Within PBE, La2SbO2 (space group Cmce) is found to have a conventional cell volume of 947.6 Å³ and a number of atoms in the cell of 40. Sn₂SSe₃ (space group #156) was studied in LDA, where its volume of the conventional unit cell equals 142.0 Å³ and its number of formula units Z equals 1. Within AM05, LaHf₂Ga₂ (space group #139) is found to have a unit-cell volume of 225.6 Å³ and a number of formula units Z of 2. Within r2SCAN+rVV10, LaIrCl (space group #129) is found to have a unit-cell volume (Z = 2) of 136.7 Å³. CoPS (space group #198) was studied in PBEsol, where its unit-cell volume (Z = 4) equals 152.4 Å³. Within PBE+U, V₂InO₅ (space group #59) is found to have a unit cell volume of 205.8 Å³ and a number of atoms in the cell of 16. UZr₃C₄ (space group #221) was studied in r2SCAN, where its unit cell volume (8 atoms) equals 110.0 Å³. Within r2SCAN, Ba₂Ag₄Sn₃Bi (space group #115) is found to have a unit cell volume (Z = 1) of 275.3 Å³ and a volume per atom of 27.53 Å³. Within r2SCAN, TaV4Si (space group Cmmm) is found to have a unit cell volume (Z = 2) of 168.1 Å³. Within rVV10, SiP (space group #160) is found to have a conventional cell volume (hexagonal axes) of 251.8 Å³ and a number of atoms in the cell of 12. Within PBEsol, TaMn₄Au (space group #216) is found to have a unit-cell volume of 300.3 Å³ and a number of atoms in the cell of 24. AlBN₂ (space group #156) was studied in PET-OMat-S (machine-learned potential), where its unit cell volume equals 33.44 Å³ and its number of formula units Z equals 1. Within GFN1-xTB (tight binding), Pb₃Se₂Te (space group #71) is found to have a unit-cell volume (Z = 2) of 328.2 Å³ and a volume per atom of 27.35 Å³. Na₃CuFe₂O₆ (space group #12) was studied in r2SCAN+U, where its cell volume (24 atoms) equals 250.6 Å³. Within PBE, GaAlN2 (space group Cm) is found to have a conventional cell volume of 179.1 Å³ and a number of formula units Z of 4. Within r2SCAN+D3(BJ)-ATM, Fr₂HgF₂Cl₂ (space group #139) is found to have a volume of the unit cell of 399.8 Å³ and a number of atoms in the cell of 14. ZrTiSnTe6 (space group P3m1) was studied in LDA, where its cell volume V (Z = 1) equals 255.2 Å³. K₂PbO₂F₂ (space group #139) was studied in r2SCAN+rVV10, where its unit cell volume (14 atoms) equals 236.2 Å³. GeSi₃ (space group #187) was studied in optB88-vdW, where its cell volume V equals 170.2 Å³ and its number of formula units Z equals 2. Within PBE, Na₂CrO₂ (space group #71) is found to have a volume of the conventional unit cell of 138.8 Å³ and a number of formula units Z of 2. Within r2SCAN, SrYHf2N4 (space group Imma) is found to have a unit cell volume of 431.4 Å³ and a number of atoms in the cell of 32. FeSi-type OsSi (space group P213) was studied in PBEsol, where its conventional cell volume (Z = 4) equals 106.6 Å³. HfTiO4 (space group P-421m) was studied in PET-OMAD-S (machine-learned potential), where its unit cell volume (12 atoms) equals 136.0 Å³. Within PET-OMat-S (machine-learned potential), V₂In (space group #139) is found to have a unit cell volume of 97.51 Å³, a number of atoms in the cell of 6 and a volume per atom of 16.25 Å³.